First-principles data

At the r²SCAN level, SrLaB₁₂ (space group Fm-3m, No. 225) (remark: metallic, and in good metals electrons carry most of the heat) shows a K/μ of 1.28, a longitudinal sound velocity of 9.16 km/s, a transverse elastic wave velocity vt of 5.67 km/s, a mean acoustic wave velocity of 6.25 km/s, a characteristic Debye temperature Θ of 855 K and an amorphous limit of the lattice thermal conductivity of 2.4 W m-1 K-1.